DFT results

* monoclinic Mo3Ti4 (#12): r2SCAN-L (remark: doubtful: it includes the strain energy of another functional's geometry) ΔHf -0.1 eV/atom
* monoclinic AgBr4Cu (#15): r2SCAN+rVV10 ΔHf -0.4 eV/atom
* triclinic Cu16La7O32Zn (#1): HSE06 ΔHf -1.5 eV/atom
* In4Al3As2Sb5 (R3m): AM05 (remark: doubtful: it includes the strain energy of another functional's geometry) ΔHf -0.1 eV/atom
* tetragonal AuCRhY2 (#123): r2SCAN ΔHf -0.7 eV/atom
* Fe13Co3 (P4/mmm): r2SCAN ΔHf -0.1 eV/atom
* triclinic C8H18BBr2NO2 (#2): r2SCAN+rVV10 ΔHf -0.3 eV/atom
* ZnGa2GeN4 (I-42m): HSE06 ΔHf -0.4 eV/atom
* monoclinic LaLuNb2O8 (#8): PBEsol ΔHf -3.1 eV/atom
* orthorhombic Ge3PbSi2 (#44): PBEsol ΔHf 0.1 eV/atom
* orthorhombic AlCaNO (#29): SevenNet-l3i5 (machine-learned potential) ΔHf -2.1 eV/atom
* orthorhombic SZO (#62): SCAN ΔHf -3.6 eV/atom; vs observed: formation enthalpy -1767.3 kJ/mol, or -3.6634 eV/atom (298 K)